Computed values

MACE-MPA-0 (machine-learned potential) run on cubic lanthanum zinc titanate (La2ZnTiO6) (space group Fm-3m, No. 225) finished: cell volume V = 496.0 Å³, number of formula units Z = 4, volume per atom = 12.40 Å³
DFT (PBEsol) run on cubic LiSrHfNbO6 (space group F-43m, No. 216) finished: cell volume V = 520.2 Å³, number of atoms in the cell = 40
DFT (PBEsol) run on K2TaNbO6 (space group R3m) finished: cell volume V (hexagonal axes, 30 atoms) = 382.1 Å³, volume per atom = 12.74 Å³
r2SCAN meta-GGA run on wurtzite-stannite copper zinc germanium sulfide finished: cell volume V = 296.4 Å³, number of formula units Z = 2